| Compound | Symmetry | Theory | Highest magnetic moment on any atom [Bohr magnetons] | Magnetization [T] | Energy of the lowest non-ferromagnetic order relative to the ferromagnetic state [meV per magnetic atom] |
|---|---|---|---|---|---|
| CsTiF4 | P4/mmm | r2SCAN+rVV10 | 0.68 | 0.00 | -34 |